Rb2KZn2F7 [I4/mmm] was studied in r2SCAN, where its electron effective mass equals 0.49 electron masses.
Rb2Mg2TeO6 [C2/m] was studied in r2SCAN, where its electron effective mass equals 0.49 electron masses.
Within rev-vdW-DF2, SiSe2 [P-3m1] is found to have an electron effective mass of 0.30 electron masses.
Within vdW-DF, LiCa2AgCl6 [R3] (at 0.5 GPa) is found to have an electron effective mass of 0.57 electron masses.
Within r2SCAN+rVV10, C14H18Cl2N2 [C2] is found to have an electron effective mass of 3.20 electron masses.
Within r2SCAN, PbBe2(BO3)2 [P-1] is found to have an electron effective mass of 1.10 electron masses.
Within rev-vdW-DF2, ZnSnSSe [P6_3mc] is found to have an electron effective mass of 0.43 electron masses.
Within HSE06, Na3Hg2In3Te8 [P-4] is found to have an electron effective mass of 0.15 electron masses.
Within r2SCAN, Na2AgPdCl6 [P1] is found to have an electron effective mass of 1.60 electron masses.
Within r2SCAN, PbMgC2O6 [R-3] (remark: doubtful) is found to have an electron effective mass of 1.41 electron masses.
PbCdGe2Cl8 [P-1] was studied in r2SCAN+rVV10, where its electron effective mass equals 0.75 electron masses.
MgMn5O7F [R3m] was studied in r2SCAN+U, where its electron effective mass equals 3.00 electron masses.
Within r2SCAN, Rb2K2RhO4 [C2/m] is found to have an electron effective mass of 13.00 electron masses.
ZnIn2O2F4 [P42/mnm] was studied in r2SCAN+rVV10, without spin-orbit coupling, over all directions, where its electron effective mass equals 0.33 electron masses.
In4SnS4 [Pa-3] (lattice fixed to that of In4SnSe4) was studied in HSEsol, where its electron effective mass equals 0.16 electron masses.
Within HSE06 with spin-orbit coupling where it matters, over all directions, B20 RuGe [P213] is found to have an electron effective mass of 2.13 electron masses.
NaTlSO4 [P31c] was studied in r2SCAN, where its electron effective mass equals 0.88 electron masses.
K2Na3Br5 [C2/m] was studied in PBEsol, where its electron effective mass equals 0.35 electron masses.
gamma-TeO2 (uniaxial strain ∥ [001]: +2%, transverse dimensions constant) was studied in rVV10 (remark: doubtful: it relaxed to a cell whose proportions differ from the given one's by over 8%), where its electron effective mass equals 0.63 electron masses.
Within r2SCAN+U, KCaUBr6 [P-31c] is found to have an electron effective mass of 8.60 electron masses.
ZnPdScO4 [C2/c] was studied in r2SCAN, where its electron effective mass equals 0.68 electron masses.
Within r2SCAN+rVV10, Rb3GeS3 [C2/m] is found to have an electron effective mass of 0.77 electron masses.
BaTiO3 [Amm2] (strained +5.4% in shear between [001] and [010]) was studied in PBEsol+D3(BJ)-ATM (remark: doubtful), where its electron effective mass equals 0.58 electron masses. In experiments on BaTiO3 (P4mm), the electron mass is 6.5 m_e (n-type).
ordered AlP0.625Sb0.375 [Pm] was studied in PBEsol, where its electron effective mass equals 0.30 electron masses.
TiSnPtS6 [P-31c] was studied in GLLB-SC, where its electron effective mass equals 1.27 electron masses.
Within r2SCAN, CaTl2Br4 [C2/m] is found to have an electron effective mass of 0.54 electron masses.
Within r2SCAN+U, CoMn2SiO4 [Cm] is found to have an electron effective mass of 0.93 electron masses.
Within r2SCAN+U+rVV10, Cr2VI6 [C2/m] is found to have an electron effective mass of 1.40 electron masses.
Within r2SCAN+rVV10, CsBr4Cl [I4_1/amd] is found to have an electron effective mass of 0.26 electron masses.
KRb3Sr4Bi4 [I4mm] was studied in PBEsol+D3(BJ), where its electron effective mass equals 0.14 electron masses.
Within r2SCAN+rVV10, HgGa2Se2 [R-3m] is found to have an electron effective mass of 0.29 electron masses.
C6H4F4Br2N2 [P-1] was studied in LDA (remark: doubtful), where its electron effective mass equals 4.53 electron masses.